Calculated properties

C3H5CuN4S [P21/c] by r2SCAN+rVV10 -> bulk modulus 21 GPa
tin diselenide/zirconium nitride bromide heterobilayer by r2SCAN+rVV10 with HSE06 band edges (remark: this method failed a lab check: barrier for holes) -> valence-band edge of ZrNBr above that of SnSe2 -0.497 eV
Sn3HfO8 [Cmmm] by PBEsol -> lowest Γ-point phonon frequency excluding acoustic modes (imaginary reported as negative) 93.78 cm-1, mean κ_lat (T = 300 K) 24.43 W/(m K), mean κ_lat of the monoisotopic crystal at T = 300 K 25.08 W/(m K)
Y5Co2B6 [R-3m] by r²SCAN -> unscreened plasma energy of the conduction electrons 2.06 eV, minimum unscreened ħω_p over polarizations 1.13 eV, lowest plasmon energy 16.60 eV, α_s (opaque sample) 51 %, T_lum (film thickness 10 nm) 20 %, hyperbolic window width 0.00 eV
TmAgSe2 [P212121], Tm self-interstitial (Tm_i) by r2SCAN with HSE06 band edges (remark: From another starting structure this defect rearranged the whole cell, so a lower form exists, its energies are upper limits, and its levels may be wrong) -> zero-phonon line (ZPL) for hole capture at q = +2 1.51 eV, lattice relaxation energy for hole capture by the +2 charge state 0.26 eV, PL peak position for radiative hole capture by the +2 charge state 1.25 eV, emission bandwidth at 300 K for hole capture by a center of charge +2 0.27 eV
rock-salt LuS by r²SCAN -> Raman efficiency (strongest line) 0 ×10⁻⁹ per cm per sr, total Raman scattering efficiency S 0 ×10⁻⁹ per cm per sr
Ca3AsCl3 [Pm-3m], substitutional Li impurity at the Ca site (LiCa) by r2SCAN+rVV10 with HSE06 band edges (remark: further charges may be stable) -> emission FWHM at 300 K for electron capture in charge state 0 0.44 eV
InPdCu2Sn8 [I4/mmm] by r2SCAN+rVV10 -> density of states within about 0.4 eV of the Fermi energy 0.437 states/eV per atom